Formula, Space group, Case, lab value, Method, Remark, Formation energy from the elements [eV atom⁻¹]
HfPd₅Zn, #123, -, -, r²SCAN, -, -0.62
Y₂ScRu₃, #65, -, -, r²SCAN, -, -0.35
PrNi₂B₂C, #139, -, -, r²SCAN, -, -0.47
Zr₂AgB₃, #164, -, -, r²SCAN, -, -0.78
InAl₂Te₃, #12, -, -, r2SCAN+D3(BJ), -, -0.44
SrAgSb, #194, -, -, r²SCAN, -, -0.88
La2MgGeO6, Fdd2, -, -, r²SCAN, -, -3.08
YZnGaO₄, #125, -, -, r²SCAN, -, -2.33
RbTl₂AgBr₄, #63, -, -, r2SCAN+rVV10, -, -1.05
Hf₂ZrTe₃S₂Se, #8, -, -, LDA, doubtful: it includes the strain energy of another functional's geometry, -1.18
B2 AuZn, -, -, formation enthalpy = -46.1 kJ/mol (298 K), HSE06, -, -0.25
CdI2-type GeI₂, #164, -, "formation enthalpy = -92 kJ/mol, or -0.318 eV/atom (298 K)", LAK, -, -0.24
CdZnSiTe4, I-4, -, -, r2SCANh, -, -0.37
VGe, #63, -, -, r²SCAN, -, -0.24
MgAl₂O₄, #12, -, "MgAl2O4 (spinel, Fd-3m): formation enthalpy = -2300.3 kJ/mol, or -3.4059 eV/atom (298 K, assessed for consistency with phase equilibria)", r²SCAN, -, -3.08
Ni2Cu2InSb, P-6m2, -, -, r²SCAN, -, -0.01
CdₓMg₁₋ₓGeAs₂ (x = 0.5), #122, randomly mixed alloy, -, r2SCAN+rVV10, -, -0.24
Na₂PtBr₆, #148, -, "Na2PtBr6 (phase not stated): formation enthalpy = -221.8 kcal/mol, or -1.069 eV/atom (298 K)", r2SCAN+rVV10, -, -1.00
AuIn₂SnBi, #156, -, -, MACE-MPA-0 (machine-learned potential), -, -0.05
Ti2Ni2GaBi, I-42d, -, -, r²SCAN, -, -0.47
La₃AsO₇, #63, -, -, r²SCAN, -, -3.00
WOI₂, #2, -, -, r2SCAN+rVV10, -, -0.87
Ba₇In₂P₂, #65, -, -, r²SCAN, -, -0.74
VWO₅, #129, -, -, r2SCAN+U, -, -2.25
LaYO₄, #1, -, -, PBEsol, -, -2.94
Rb₂LiAl₃H₁₂, #166, -, -, r²SCAN, -, -0.26
Cu₆SbSn, #187, -, -, GAM, -, -0.07
Nd2(SO4)3, C2/c, -, "formation enthalpy = -3968 kJ/mol, or -2.419 eV/atom (298 K)", r²SCAN, -, -2.31
Sc₁₂Co₅Ga, #71, -, -, r²SCAN, -, -0.24
ZrRu₄Zn₂Ge, #123, -, -, PET-OMat-S (machine-learned potential), -, -0.23
LiH₃O₂, #12, -, "formation enthalpy = -188.77 kcal/mol (single crystal, 298 K)", MACE-MPA-0+D3(BJ) (machine-learned potential), -, -1.51
MgZn4Te5, I-4m2, -, -, MS-PBEl, -, -0.53